formula	symmetry	functional	result
tetragonal AgAuBr₄	P4̄2c	r²SCAN+rVV10	total magnetic moment 0.00 μB/formula unit
monoclinic ZrMoSe₂Te₂	P2/m	DFT (LDA)	total spin moment 0.00 μB/formula unit
orthorhombic C₂N₂Se	Cmce	r²SCAN+rVV10	total magnetic moment 0.00 μB per formula unit
monoclinic TaRuO₄	P2₁/c	DFT (LDA)	net magnetic moment 0.00 μB per formula unit
tetragonal ZrNbFe₂Co₂AlSn	P4̄m2	r²SCAN+rVV10	magnetic moment 0.00 μB per formula unit
Zr6MnTe2	P-62m	DFT-PBEsol	magnetic moment 1.40 μB/formula unit
orthorhombic CaTi₃Bi₄	Fmmm	DFT (r2SCAN)	magnetic moment 0.00 μB/formula unit
monoclinic BiMgGa₂O₆	C2/c	DFT (r2SCAN)	total spin moment 0.00 μB/formula unit
tetragonal BaTiP₂	I4̄2d	DFT (r2SCAN)	net moment per formula unit 0.00 μB
cubic Ni₂GaO₄	Fd3̄m	DFT (r2SCAN)	magnetic moment 3.00 μB/formula unit
orthorhombic Ni₃GaGe₂Si₃	Imm2	revTPSS	magnetic moment 0.00 μB per formula unit
orthorhombic AlSBr	Pna2₁	HSE06+D3	total spin moment 0.00 μB per formula unit